Calculated properties

Compound  Symmetry  Functional  Result
Zn3Rh3O8  R-3m  r²SCAN  energy above the convex hull 9 meV per atom; E_coh 4.34 eV per atom; electronic density of states at the Fermi level N(EF) 0.20 per eV per atom; Sommerfeld constant without mass enhancement 6.4 mJ/(mol K²); crystallographic density Dx 6.86 g/cm3
FeSi2  Fmmm, orthorhombic  PBEsol+DMFT  γel 18.723 mJ/(mol K²)